Simulation summary

* Bi2ThO3S2 in P4/nmm: r²SCAN+rVV10 (remark: or more) effective electron mass mn* in the direction of largest mass 50 mₑ, maximum eigenvalue of the hole effective-mass tensor 50 mₑ